Pd₂AuSb (Fm-3m) was studied in r2SCAN, where its bulk elastic modulus equals 146 GPa.

Within r2SCAN, Ta₂NbSe₄ (Pm) (on the lattice of Ta2NbTe4) is found to have a N(E) within ~0.4 eV of EF of 0.576 states/eV per atom.

Within PBEsol, Cr₂Mn (Cmcm) (+1.6% biaxial strain in the (010) plane, other dimensions held) is found to have a softest optical mode frequency at q = 0 (negative if unstable) of 112.6 cm^-1.

Within r2SCAN, against HSE06's band edges, Cl in an interstitial position in Bi₂W₃O₁₂ (Pca2₁) is found to have a donor ionization energy of 1.50 eV, an acceptor charge transition level referenced to the VBM of 1.96 eV and an energy separation between the deepest defect level and the nearest band edge of 1.50 eV.

Within r2SCAN, Fe₅CoB₂(017) surface (Pmmn) is found to have an E_vac − EF of 4.84 eV.

Within r2SCAN+rVV10 shifted to the HSE06 gap, TlMgTeI (P3m1) is found to have an ordinary refractive index at 589 nm of 2.60 and a refractive index for 589 nm light polarised parallel to the c-axis of 2.72.

Ti3GeO8 (P-4m2) was studied in r2SCAN, where its softest optical mode frequency at q = 0 (negative if unstable) equals 72.47 cm^-1, its average κL at 300 K equals 10.14 W/(m K), its lattice thermal conductivity perpendicular to the c axis at 300 K equals 12.50 W/(m K), its lattice thermal conductivity in the c direction at 300 K equals 5.434 W/(m K) and its isotropic average of the lattice thermal conductivity tensor at 300 K in the absence of isotopic disorder equals 10.21 W/(m K).

Sc₄GaS₃ (I4/mmm) was studied in r2SCAN, where its ε2 at 3 eV excluding the intraband (Drude) term equals 8.2 and its ε2 at 5 eV excluding the intraband (Drude) term equals 5.1.